{"formula": "Fe2Pt3V", "sg": "No. 123", "xc": "r2SCAN meta-GGA", "unit cell volume (Z = 1) [Å³]": 83.52}
{"formula": "Ba2Cu", "sg": "No. 160", "xc": "vdW-DF-cx", "unit-cell volume (hexagonal axes, Z = 3) [Å³]": 379.9}
{"formula": "Ge2Mn6ScSn4", "sg": "No. 191", "xc": "DFT (PBE)", "volume of the unit cell [Å³]": 210.0, "number of atoms in the cell": 13}
{"formula": "CsCl-type CdLa", "sg": "No. 221", "xc": "DFT (PBEsol)", "unit cell volume [Å³]": 57.63, "number of formula units Z": 1, "volume per atom [Å³]": 28.81}
{"formula": "CrFe3O6", "sg": "No. 146", "xc": "PET-OMat-S (machine-learned potential)", "unit cell volume (hexagonal axes, 30 atoms) [Å³]": 315.6}
{"formula": "CoIr3Ni", "sg": "No. 8", "xc": "DFT (PBEsol)", "cell volume (Z = 2) [Å³]": 126.4}
{"formula": "Co3La2", "sg": "No. 64", "xc": "r2SCAN meta-GGA", "cell volume (Z = 4) [Å³]": 399.6, "volume per atom [Å³]": 19.98}
{"formula": "KP6Rb", "sg": "No. 125", "xc": "HSE06 hybrid DFT", "unit cell volume [Å³]": 537.5, "number of formula units Z": 2, "volume per atom [Å³]": 33.60}
{"formula": "CNbRuV", "sg": "No. 187", "xc": "r2SCAN meta-GGA", "volume of the unit cell [Å³]": 100.5, "number of formula units Z": 2, "volume per atom [Å³]": 12.57}
{"formula": "ordered Ga0.5Al0.5Bi", "sg": "No. 122", "xc": "DFT (PBEsol)", "unit cell volume [Å³]": 510.3, "number of atoms in the cell": 16, "volume per atom [Å³]": 31.89}
{"formula": "anatase-type O2Zr", "sg": "No. 141", "xc": "SevenNet-0 (machine-learned potential)", "unit-cell volume [Å³]": 179.0, "number of formula units Z": 4}
{"formula": "Hf2PbS6Sr", "sg": "No. 38", "xc": "MACE-MPA-0 (machine-learned potential)", "volume of the unit cell (20 atoms) [Å³]": 476.2}
{"formula": "O'3-NaNiO2", "xc": "B3LYP", "unit cell volume (Z = 2) [Å³]": 80.48}
{"formula": "BiSb3Te6", "sg": "No. 8", "xc": "MACE-MPA-0+D3(BJ) (machine-learned potential)", "conventional cell volume (Z = 2) [Å³]": 643.7}
{"formula": "C3H5ClN2O", "sg": "No. 14", "xc": "r2SCAN+rVV10", "conventional cell volume [Å³]": 484.8, "number of atoms in the cell": 48}
{"formula": "AlBeCoO4", "sg": "No. 91", "xc": "r2SCAN meta-GGA", "unit cell volume (28 atoms) [Å³]": 226.0}